Calculated properties

Within r2SCAN, Na2LiAlAs2 [Cmce] is found to have a convex hull distance ΔE_hull of 0.0 meV per atom, a cohesive energy of the solid of 2.95 eV per atom and a D_calc of 3.11 g cm⁻³.
GdCu(SeO3)2Cl [P-1] was studied in r2SCAN, where its convex hull distance ΔE_hull equals 2 meV per atom, its cohesive energy of the solid equals 4.40 eV per atom and its D_calc equals 5.01 g cm⁻³.